First-principles data

r2SCAN meta-GGA predicts that Al3Ge5Si2As2 (P3m1) has a cell volume V of 269.8 Å³ and a number of atoms in the cell of 12.